DFT results

According to r2SCAN+U, Ba3NiNb2O9 (space group P-3m1) has a stiffness coefficient c11 of 269 GPa, a stiffness coefficient c12 of 93.8 GPa, a stiffness coefficient c13 of 84.7 GPa, a stiffness coefficient c33 of 284 GPa, a stiffness coefficient c44 of 76.2 GPa and a stiffness coefficient c14 of 11.4 GPa. According to r2SCAN and HSE06, ScTaNbO6 (space group P42nm) has a stiffness coefficient c11 of 288 GPa, a stiffness coefficient c12 of 199 GPa, a stiffness coefficient c13 of 168 GPa, a stiffness coefficient c33 of 368 GPa, a stiffness coefficient c44 of 92.9 GPa and a stiffness coefficient c66 of 210 GPa. At the DFT (r2SCAN) level, EuPb₃ (space group Pm-3m) shows a stiffness coefficient c11 of 70.2 GPa, a stiffness coefficient c12 of 30.0 GPa and a stiffness coefficient c44 of 25.8 GPa. According to r2SCAN+rVV10, C₁₀H₁₄LiN₅O₃ (space group P-1) has a stiffness coefficient c11 of 16.7 GPa, a stiffness coefficient c12 of 4.7 GPa, a stiffness coefficient c13 of 5.8 GPa, a stiffness coefficient c22 of 19.8 GPa, a stiffness coefficient c23 of 5.5 GPa and a stiffness coefficient c33 of 10.0 GPa. According to r2SCAN+rVV10, Pd₅BiSe₂ (space group I4/mmm) has a stiffness coefficient c11 of 94.6 GPa, a stiffness coefficient c12 of 26.6 GPa, a stiffness coefficient c13 of 39.3 GPa, a stiffness coefficient c33 of 51.8 GPa, a stiffness coefficient c44 of 22.8 GPa and a stiffness coefficient c66 of 14.4 GPa. At the DFT (r2SCAN) level, Y₅ScP₆ (space group C2/m) shows a stiffness coefficient c44 of 76.0 GPa, a stiffness coefficient c55 of 75.7 GPa, a stiffness coefficient c66 of 63.4 GPa, a stiffness coefficient c15 of -17.2 GPa, a stiffness coefficient c25 of 16.9 GPa and a stiffness coefficient c35 of 0.0 GPa. At the r2SCAN+rVV10 level, C₉H₁₅GdO₁₂ (space group Cc) shows a stiffness coefficient c46 of 21.4 GPa. According to r2SCAN+rVV10, BaSr₂As₄ (space group Fdd2) has a stiffness coefficient c11 of 64.2 GPa, a stiffness coefficient c12 of 28.4 GPa, a stiffness coefficient c13 of 19.1 GPa, a stiffness coefficient c22 of 81.9 GPa, a stiffness coefficient c23 of 23.5 GPa and a stiffness coefficient c33 of 73.7 GPa.